Simulation summary

lead fluoride (PbF2) (space group No. 225) by PET-OMAD-S (machine-learned potential) → direction-averaged CLTE at room temperature 34.46 ppm/°C, Gruneisen gamma at room temperature 3.116, C$_{p}$ at room temperature 78.06 J/(mol K), third-law entropy at 298.15 K 114.39 J/(mol K); vs measured: linear thermal expansion coefficient = 29 10⁻⁶/K (β, 300 K), Grüneisen parameter = 0.8 (fluorite, low-temperature limit), heat capacity = 17.75 cal/(mol K) (β, 298 K), standard entropy = 114.43 J/(mol K) (beta)
ZnV$_{4}$C$_{2}$P (space group No. 187), using the V$_{4}$AlC$_{2}$P cell parameters by PBEsol+DMFT → electronic heat capacity coefficient 9.416 mJ/(mol K²)